DFT results

We ran hybrid DFT (HSE06) on the Rh_Si defect in a-SiN1.333 (averaged over sites) (remark: this method missed its lab check in oxides; a learned potential made the glass) and found that its vertical (Franck–Condon) -3 → -2 transition level above the VBM is 2.11 eV and its vertical defect level below Ec, charge state -3 to -2 is 2.09 eV.
We ran hybrid DFT (HSE06) on the As_Si defect in a-Si4N2O5 (averaged over sites) (remark: this method missed its lab check in oxides; a learned potential made the glass; HSE06 spreads holes too much in silica; only 3 of 6 sites gave a value) and found that its vertical (Franck–Condon) -1 → 0 transition level above the VBM is 0.81 eV and its vertical defect level below Ec, charge state -1 to 0 is 4.94 eV.
When H vacancy in hydrogenated amorphous silicon, with 10% H (mean over sites) is calculated with hybrid DFT (HSE06) (remark: this method missed its lab check in oxides; a learned potential made the glass; only 3 of 6 sites gave a value), the vertical (Franck–Condon) +1 → 0 transition level above the VBM is 0.77 eV, the vertical defect level below Ec, charge state +1 to 0 is 0.77 eV, the vertical (Franck–Condon) 0 → +1 transition level above the VBM is 0.28 eV and the vertical defect level below Ec, charge state 0 to +1 is 1.25 eV.
We ran hybrid DFT (HSE06) on the C_i defect in a-La2Si2O7 (averaged over sites) (remark: this method missed its lab check; a learned potential made the glass) and found that its vertical (Franck–Condon) 0 → -1 transition level above the VBM is 5.19 eV, its vertical defect level below Ec, charge state 0 to -1 is 0.62 eV, its vertical (Franck–Condon) -1 → 0 transition level above the VBM is 1.84 eV, its vertical defect level below Ec, charge state -1 to 0 is 3.99 eV, its vertical (Franck–Condon) -1 → -2 transition level above the VBM is 5.52 eV and its vertical defect level below Ec, charge state -1 to -2 is 0.32 eV.
We ran hybrid DFT (HSE06) on the C_Al defect in a-Zr2Al2O7 (averaged over sites) (remark: this method missed its lab check; a learned potential made the glass; only 1 of 6 sites gave a value) and found that its vertical (Franck–Condon) 0 → -1 transition level above the VBM is 5.35 eV and its vertical defect level below Ec, charge state 0 to -1 is -0.18 eV.
When the W_Ta defect in a-Ta2O5 (averaged over sites) is calculated with hybrid DFT (HSE06) (remark: this method missed its lab check; a learned potential made the glass), the vertical (Franck–Condon) -2 → -1 transition level above the VBM is 3.73 eV and the vertical defect level below Ec, charge state -2 to -1 is 1.17 eV.
We ran hybrid DFT (HSE06) on the Ti_Mg defect in a-Al2MgO4 (averaged over sites) (remark: this method missed its lab check; a learned potential made the glass; only 1 of 6 sites gave a value) and found that its vertical (Franck–Condon) -1 → 0 transition level above the VBM is 2.87 eV and its vertical defect level below Ec, charge state -1 to 0 is 2.27 eV.
We ran hybrid DFT (HSE06) on interstitial N in amorphous Al2O3 (mean over sites) (remark: this method missed its lab check; a learned potential made the glass) and found that its vertical (Franck–Condon) -3 → -2 transition level above the VBM is 2.02 eV and its vertical defect level below Ec, charge state -3 to -2 is 3.48 eV.